First-principles data

r2SCAN+rVV10 gives graphite (C) in P63/mmc, no. 194 a square root of the per-axis mean-square displacement (MSD) of C at 298 K of 0.100 Å.